[r2SCAN+rVV10] Mn2PN3 [Cmc21]: maximum magnetic moment on an individual atom = 3.75 μ_B, magnetization = 0.00 T, ferromagnetic stabilization energy relative to the lowest competing magnetic order = -331 meV per magnetic atom
[r2SCAN+U+rVV10] RbNiBr3 [P63/mmc]: maximum magnetic moment on an individual atom = 1.62 μ_B, magnetization = 0.00 T, ferromagnetic stabilization energy relative to the lowest competing magnetic order = -10 meV per magnetic atom
[r2SCAN+rVV10] YbBi2 [I4/mmm, no. 139] (remark: the magnetic order is undecided): maximum magnetic moment on an individual atom = 0.12 μ_B, magnetization = 0.00 T, magnitude of the spin polarisation of the Fermi-level density of states = 0.0 %, ferromagnetic stabilization energy relative to the lowest competing magnetic order = -1 meV per magnetic atom
[DFT (r2SCAN)] Na2Fe5O9 [P-3m1]: maximum magnetic moment on an individual atom = 3.66 μ_B, magnetization = 0.00 T, magnitude of the spin polarisation of the Fermi-level density of states = 0.0 %, ferromagnetic stabilization energy relative to the lowest competing magnetic order = -305 meV per magnetic atom
[r2SCAN+U] Cs2MnTeO6 [Imm2, no. 44]: maximum magnetic moment on an individual atom = 2.54 μ_B, magnetization = 0.00 T, ferromagnetic stabilization energy relative to the lowest competing magnetic order = -106 meV per magnetic atom
[DFT (r2SCAN)] K2LaRu2O7 [I4/mmm]: maximum magnetic moment on an individual atom = 1.19 μ_B, magnetization = 0.00 T, magnitude of the spin polarisation of the Fermi-level density of states = 0.0 %, ferromagnetic stabilization energy relative to the lowest competing magnetic order = -23 meV per magnetic atom
[DFT (r2SCAN)] BaEuSiO4 [Pnma, no. 62] (remark: the magnetic order is undecided): maximum magnetic moment on an individual atom = 6.74 μ_B, magnetization = 0.75 T, ferromagnetic stabilization energy relative to the lowest competing magnetic order = 1 meV per magnetic atom
[DFT (r2SCAN)] IrF5 [C2/c, no. 15]: maximum magnetic moment on an individual atom = 0.83 μ_B, magnetization = 0.00 T, ferromagnetic stabilization energy relative to the lowest competing magnetic order = -16 meV per magnetic atom
[hybrid DFT (HSE06)] Fe3AlO6 [Pna2_1, no. 33]: maximum magnetic moment on an individual atom = 3.91 μ_B, magnetization = 0.00 T, ferromagnetic stabilization energy relative to the lowest competing magnetic order = -200 meV per magnetic atom
[DFT (r2SCAN)] U2BC [P2_1/m, no. 11] (remark: the magnetic order is undecided): maximum magnetic moment on an individual atom = 1.16 μ_B, magnetization = 0.00 T, magnitude of the spin polarisation of the Fermi-level density of states = 0.0 %, ferromagnetic stabilization energy relative to the lowest competing magnetic order = -1 meV per magnetic atom
[r2SCAN+rVV10] V(OH)2 [P-3m1, no. 164]: maximum magnetic moment on an individual atom = 2.21 μ_B, magnetization = 0.00 T, ferromagnetic stabilization energy relative to the lowest competing magnetic order = -77 meV per magnetic atom
[DFT-PBE] Gd2Pd4InSn [P4/mmm, no. 123]: maximum magnetic moment on an individual atom = 6.97 μ_B, magnetization = 0.00 T, magnitude of the spin polarisation of the Fermi-level density of states = 1 %, ferromagnetic stabilization energy relative to the lowest competing magnetic order = -3 meV per magnetic atom
[DFT-PBE] CePt2 [Fd-3m, no. 227]: maximum magnetic moment on an individual atom = 0.78 μ_B, magnetization = 0.16 T, magnitude of the spin polarisation of the Fermi-level density of states = 79 %, ferromagnetic stabilization energy relative to the lowest competing magnetic order = 11 meV per magnetic atom
[r2SCAN+rVV10] BaBi2O4Cl [P4/mmm, no. 123]: maximum magnetic moment on an individual atom = 0.25 μ_B, magnetization = 0.08 T, magnitude of the spin polarisation of the Fermi-level density of states = 91 %, ferromagnetic stabilization energy relative to the lowest competing magnetic order = 0.3 meV per magnetic atom
[DFT (r2SCAN)] K5NiOTe2 [P2_1, no. 4]: maximum magnetic moment on an individual atom = 0.79 μ_B, magnetization = 0.00 T
[DFT (r2SCAN)] Li2OsTaO6 [R3, no. 146]: maximum magnetic moment on an individual atom = 1.28 μ_B, magnetization = 0.00 T, ferromagnetic stabilization energy relative to the lowest competing magnetic order = -79 meV per magnetic atom
[DFT (r2SCAN)] VFe2Al5 [I4/mmm, no. 139] (remark: the magnetic order is undecided): maximum magnetic moment on an individual atom = 2.39 μ_B, magnetization = 0.00 T, magnitude of the spin polarisation of the Fermi-level density of states = 0.0 %, ferromagnetic stabilization energy relative to the lowest competing magnetic order = -2 meV per magnetic atom
[r2SCAN+U+rVV10] NiO(OH) [Pmn21]: maximum magnetic moment on an individual atom = 1.16 μ_B, magnetization = 0.40 T, magnitude of the spin polarisation of the Fermi-level density of states = 100 %, ferromagnetic stabilization energy relative to the lowest competing magnetic order = 101.4 meV per magnetic atom
[DFT-PBE] EuIrGa2 [Cmcm]: maximum magnetic moment on an individual atom = 6.63 μ_B, magnetization = 0.98 T, magnitude of the spin polarisation of the Fermi-level density of states = 50 %, ferromagnetic stabilization energy relative to the lowest competing magnetic order = 5 meV per magnetic atom
[r2SCAN+rVV10] Sr2Mn3P3F [P4/nmm, no. 129]: maximum magnetic moment on an individual atom = 3.64 μ_B, magnetization = 0.00 T
[DFT-PBEsol] NaMnTiF6 [P312, no. 149] (remark: the magnetic order is undecided): maximum magnetic moment on an individual atom = 4.13 μ_B, magnetization = 0.00 T, ferromagnetic stabilization energy relative to the lowest competing magnetic order = 0.0 meV per magnetic atom
[DFT (r2SCAN)] ScCo2 [Fd-3m, no. 227]: maximum magnetic moment on an individual atom = 1.53 μ_B, magnetization = 0.60 T, magnitude of the spin polarisation of the Fermi-level density of states = 61 %, ferromagnetic stabilization energy relative to the lowest competing magnetic order = 72 meV per magnetic atom
[DFT (r2SCAN)] Li2FeO2 [R-3m, no. 166]: maximum magnetic moment on an individual atom = 3.09 μ_B, magnetization = 0.00 T, magnitude of the spin polarisation of the Fermi-level density of states = 0.0 %, ferromagnetic stabilization energy relative to the lowest competing magnetic order = -4 meV per magnetic atom
[DFT (r2SCAN)] Cr2W2N5 [I4/mmm, no. 139]: maximum magnetic moment on an individual atom = 2.34 μ_B, magnetization = 0.00 T, magnitude of the spin polarisation of the Fermi-level density of states = 0.0 %, ferromagnetic stabilization energy relative to the lowest competing magnetic order = -186.1 meV per magnetic atom
[r2SCAN+rVV10] K4CrP2Br2 [P2/m]: maximum magnetic moment on an individual atom = 1.92 μ_B, magnetization = 0.00 T, ferromagnetic stabilization energy relative to the lowest competing magnetic order = -14 meV per magnetic atom
[DFT-PBE] NiGa2S4 [P-3m1, no. 164]: maximum magnetic moment on an individual atom = 1.16 μ_B, magnetization = 0.00 T, ferromagnetic stabilization energy relative to the lowest competing magnetic order = -75 meV per magnetic atom
[DFT (r2SCAN)] KNa2NiO2 [I4/mmm, no. 139]: maximum magnetic moment on an individual atom = 0.81 μ_B, magnetization = 0.00 T, ferromagnetic stabilization energy relative to the lowest competing magnetic order = -177 meV per magnetic atom
[DFT (r2SCAN)] Mn4Ni5Be [P4/mmm, no. 123]: maximum magnetic moment on an individual atom = 3.60 μ_B, magnetization = 0.00 T, magnitude of the spin polarisation of the Fermi-level density of states = 0.0 %, ferromagnetic stabilization energy relative to the lowest competing magnetic order = -57 meV per magnetic atom
[DFT (r2SCAN)] ZrCd2 [I4/mmm, no. 139] (remark: the magnetic order is undecided): maximum magnetic moment on an individual atom = 0.18 μ_B, magnetization = 0.00 T, magnitude of the spin polarisation of the Fermi-level density of states = 0.0 %, ferromagnetic stabilization energy relative to the lowest competing magnetic order = -2 meV per magnetic atom
[DFT (r2SCAN)] Cs5VP2Br2 [P4_2/mmc, no. 131]: maximum magnetic moment on an individual atom = 1.34 μ_B, magnetization = 0.06 T, magnitude of the spin polarisation of the Fermi-level density of states = 100 %, ferromagnetic stabilization energy relative to the lowest competing magnetic order = 113 meV per magnetic atom
[DFT (r2SCAN)] KTl [P-6] (remark: the magnetic order is undecided): maximum magnetic moment on an individual atom = 0.60 μ_B, magnetization = 0.02 T, magnitude of the spin polarisation of the Fermi-level density of states = 63 %
[DFT (r2SCAN)] CsCo2ClF5 [Cc, no. 9]: maximum magnetic moment on an individual atom = 2.86 μ_B, magnetization = 0.00 T, magnitude of the spin polarisation of the Fermi-level density of states = 0.0 %, ferromagnetic stabilization energy relative to the lowest competing magnetic order = -62 meV per magnetic atom